First-principles data

Formula; Space group; Case; Method; Magnetic-ion PDOS normalized to the total DOS at the poorer DMFT gap edge (0 when the gap is absent or determined by a wide band) [%]
orthorhombic YFe2Ga; Pmma; -; PBEsol+DMFT at 600 K with a fixed double counting; 0.00
tetragonal HfVSi; P4/nmm; -; PBEsol+DMFT at 600 K with a fixed double counting; 0.00
triclinic Y2Fe2GaGe2Si; P1; double counting: fixed, bands: pbesol, kelvin: 600; PBEsol+DMFT at 600 K with a fixed double counting; 0.00
cubic Mn2FeSi; F-43m; -; r2SCAN+DMFT at 600 K with a fixed double counting; 0.00
orthorhombic Fe8Rh3Pd; Immm; u: 6.2, double counting: fixed, bands: r2scan, kelvin: 600; r2SCAN+DMFT at 600 K with U = 6.2 eV and a fixed double counting; 0.00
MoRu3; P-6m2; -; PBEsol+DMFT at 600 K with a fixed double counting; 0.00
tetragonal MgFeAs; P4/nmm; double counting: fixed, kelvin: 600; PBEsol+DMFT at 600 K with a fixed double counting; 0.00
orthorhombic cobalt digermanide; Cmce; double counting: fixed, bands: pbesol, kelvin: 600; PBEsol+DMFT at 600 K with a fixed double counting; 0.00
tetragonal TiFeNi6; P4/mmm; double counting: fixed, kelvin: 600; r2SCAN+DMFT at 600 K with a fixed double counting; 0.00
hexagonal ScZrMn3Co; P63mc; -; PBEsol+DMFT at 600 K with a fixed double counting; 0.00
hexagonal CoPd3Ge2; P-62m; double counting: fixed, bands: pbesol, kelvin: 600; PBEsol+DMFT at 600 K with a fixed double counting; 0.00
monoclinic LiVTe2; C2/m; double counting: fixed, bands: r2scan, kelvin: 600; r2SCAN+DMFT at 600 K with a fixed double counting; 0.00